Simulation summary

- elpasolite Cs2KCrF6: r2SCAN+U number of electrons in occupied 2p states per F atom 5.7, fluorine 2p band centre (filled states only, valence band top at zero) -3.25 eV
- Zn3As2 (P42/nmc, No. 137): r²SCAN number of electrons in occupied 3d states per Zn atom 10, zinc 3d band centre (filled states only, valence band top at zero) -7.54 eV, number of electrons in occupied 4s states per As atom 1.8, arsenic 4s band centre (filled states only, valence band top at zero) -11.29 eV, number of electrons in occupied 4p states per As atom 4.7, arsenic 4p band centre (filled states only, valence band top at zero) -3.11 eV
- CeCrF5 (C2/c, No. 15): r2SCAN+U number of electrons in occupied 2p states per F atom 5.6, fluorine 2p band centre (filled states only, valence band top at zero) -5.88 eV
- La6Co2Ag (Immm, No. 71): r²SCAN number of electrons in occupied 4d states per Ag atom 9.7, mean energy of the filled silver 4d states measured from the Fermi level -4.97 eV
- perovskite BaZrS3: r2SCAN+rVV10 number of electrons in occupied 5p states per Ba atom 6.0, barium 5p band centre (filled states only, valence band top at zero) -11.84 eV, number of electrons in occupied 4d states per Zr atom 2.7, number of electrons in occupied 3p states per S atom 4.9, sulfur 3p band centre (filled states only, valence band top at zero) -1.86 eV
- Ba2GaMoO6 (I4/mmm, No. 139): r2SCAN+U number of electrons in occupied 5p states per Ba atom 5.9, barium 5p band centre (filled states only, valence band top at zero) -11.53 eV, number of electrons in occupied 4s states per Ga atom 0.5, gallium 4s band centre (filled states only, valence band top at zero) -7.65 eV, number of electrons in occupied 4p states per Ga atom 0.8, gallium 4p band centre (filled states only, valence band top at zero) -5.39 eV
- Hf2VMn3 (R-3m, No. 166): r²SCAN number of electrons in occupied 5d states per Hf atom 3.2, mean energy of the filled hafnium 5d states measured from the Fermi level -1.86 eV, number of electrons in occupied 3d states per V atom 3.9, mean energy of the filled vanadium 3d states measured from the Fermi level -1.81 eV, number of electrons in occupied 3d states per Mn atom 5.8, mean energy of the filled manganese 3d states measured from the Fermi level -2.12 eV
- Sc5IrBi2 (Pnma, No. 62): r²SCAN number of electrons in occupied 3d states per Sc atom 1.8, mean energy of the filled scandium 3d states measured from the Fermi level -1.89 eV, number of electrons in occupied 5d states per Ir atom 8.0, mean energy of the filled iridium 5d states measured from the Fermi level -3.04 eV, number of electrons in occupied 6s states per Bi atom 1.7, mean energy of the filled bismuth 6s states measured from the Fermi level -11.57 eV